Experiment gives CoFe2O4 (spinel, Fd-3m, 56 atoms per cell, 298 K) a cell volume V of 590.6 Å³.